Simulation summary

formula & symmetry & system & functional & remark & result \\
\hline
amorphous Ge0.33Te0.29Se0.07S0.31 & - & - & r2SCAN with HSE06's shift & a learned potential made the glass; this method failed a lab check: Tauc gap, between like materials & calculated Eg (Tauc) 0.836 eV \\
CuPd2Te2 & Ibam, #72 & - & DFT-r2SCAN & - & lightness (L*) 74; redness (a*) 7; b* (CIELAB color) 8; metric chroma C*ab 11 \\
C10H2Ag4O8 & P21/c, #14 & - & r2SCAN+rVV10 & - & C44 21.8 GPa; C55 33.3 GPa; C66 7.9 GPa; C15 46.6 GPa; C25 20.9 GPa; C35 29.3 GPa \\
GaGeO3 & P-31m & - & PBEsol, with the gap widened to HSE06's & - & ion-clamped dielectric constant (Eg increased to the HSE06 value) 3.6; total (electronic + ionic) dielectric constant with the gap shifted to that of HSE06 9.6 \\
SrPbCuO3 & C2/c, #15 & - & vdW-DF-cx & doubtful: it includes the strain energy of another functional's geometry & Sr2CuO3–Pb2CuO3 mixing energy (Immm endmembers as reference) -17.99 meV atom⁻¹ \\
ZrTi4N5 & R-3m, #166 & - & DFT-r2SCAN & - & magnetic moment 0.00 μB per atom \\
ScMgB4 & P6/mmm, #191 & - & DFT-r2SCAN & - & σ_abs/V for a small spherical nanoparticle in water at λ = 400–700 nm 17 μm²/μm³; σ_abs/V for a small spherical nanoparticle in water at λ = 700–1350 nm 13 μm²/μm³ \\
InAl3Te4 & P63mc & - & DFT-r2SCAN & - & NLO coefficient d_powder 5.07 pm/V; maximum SHG coefficient d for parallel pump and harmonic polarizations 12.0 pm/V; Miller δ 0.019 pm/V \\
AgAuP3 & C2/m, #12 & - & r2SCAN with spin–orbit coupling & The undoped crystal's own electrons and holes change the coefficient by 10 μV/K or more up to 10¹⁸ per cm³ at 300 K, up to 10¹⁹ at 600 K and up to 10²⁰ at 900 K, and the second set's often at heavier doping and lower temperature too. Those values, of which some even have their sign reversed, hang on the gap, and on giving electrons and holes the same relaxation time. r2SCAN usually makes a gap too narrow. HSE06 gives these bands a gap of 0.56 eV & undoped Seebeck coefficient at 300 K in the density-of-states scattering model -179 uV/K; undoped Seebeck coefficient at 600 K in the density-of-states scattering model -142 uV/K; undoped Seebeck coefficient at 900 K in the density-of-states scattering model -123 uV/K \\
amorphous Ge0.33Sb0.2Se0.47 & - & - & r2SCAN+rVV10 & a learned potential made the glass & density 5.07 g cm⁻³ \\
Fm-3m SrS(100)/I-42m Ag2BaGeS4(001) interface & - & - & r2SCAN+rVV10 with HSE06 band edges & - & valence band offset of SrS with respect to Ag2BaGeS4 -0.597 eV; conduction band offset of SrS with respect to Ag2BaGeS4 1.19 eV \\
SrPd6Si6 & Ibam, #72 & - & DFT-r2SCAN & - & reflectance (λ = 450 nm) 50 %; reflectance (λ = 550 nm) 51 %; reflectance (λ = 633 nm) 52 %; reflectance (λ = 650 nm) 52 % \\
MoMnAs2 & Pmn21, #31 & - & DFT-r2SCAN & - & C44 101 GPa; C55 80.1 GPa; C66 118 GPa \\
F-43m CdS(110)/Pm-3m Ca3SnO(110) interface & - & - & r2SCAN+rVV10 with HSE06 band edges & - & valence band offset of CdS with respect to Ca3SnO -2.53 eV; conduction band offset of CdS with respect to Ca3SnO -0.661 eV \\
LaCuS2 & P21/c, #14 & La self-interstitial (La_i) & r2SCAN with HSE06 band edges & - & ZPL energy for hole capture by the +2 charge state 1.42 eV; reorganization energy for hole capture by the q = +2 defect 0.11 eV; luminescence peak if a centre of charge +2 captures a hole radiatively 1.31 eV; 300 K emission peak width (FWHM) for capture of a VBM hole by the +2 charge state 0.18 eV \\
W3ReS4Se4 & Pmm2, #25 & neutral S-on-Se antisite defect (SSe) (site 2 of 2), 24-site supercell & rVV10 & - & average DOS within approximately ±0.4 eV of the Fermi level 0.251 states/eV per atom; degree of spin polarisation around EF 5.06 %; M_tot per cell 0.569 Bohr magnetons; maximum atom-resolved spin moment 0.199 Bohr magnetons \\
P4/mmm BaNb4O6(100) on Pnma IrSi(101) & - & - & r2SCAN+rVV10 & - & work of separation (WoS) 2.74 J m-2; shortest distance across the interface 1.74 Å; work function of BaNb4O6 minus that of IrSi -1.76 eV \\
1T-VSe2 & - & - & r2SCAN+rVV10 & - & lightness (L*) 72; redness (a*) 0.00; b* (CIELAB color) 14; metric chroma C*ab 14 \\
BiZn2VO6 & P-1 & Mo on V's site & r2SCAN with HSE06 band edges & - & 300 K emission peak width (FWHM) for capture of a VBM hole by the 0 charge state 0.63 eV \\
LaGaAl3 & I4mm & - & DFT-r2SCAN & - & orbital-resolved DOS at EF for La 5d (eV⁻¹ per La atom) 0.79; orbital-resolved DOS at EF for La 4f (eV⁻¹ per La atom) 0.17; orbital-resolved DOS at EF for Ga 4s (eV⁻¹ per Ga atom) 0.14; orbital-resolved DOS at EF for Ga 4p (eV⁻¹ per Ga atom) 0.29; orbital-resolved DOS at EF for Al 3p (eV⁻¹ per Al atom) 0.23 \\
NaGdMo2O8 & I-4, #82 & - & DFT-r2SCAN & - & net magnetization 0.53 T \\
TlSbTeO6 & P312, #149 & - & DFT-r2SCAN & - & mean atomic volume 16.7 A^3/atom \\
Na2Li2RuO4 & C2/m, #12 & Pb-for-Li substitution (PbLi), sublattice concentration 1/6 & DFT-HSE06 & not the ground state & calculated HOMO-LUMO gap 0.606 eV; M_tot per cell 5 Bohr magnetons; maximum atom-resolved spin moment 1.315 Bohr magnetons \\
Ba2Sr4Se3Te3 & C2/m, #12 & - & DFT-PBEsol & doubtful & me* 0.36 m_0 \\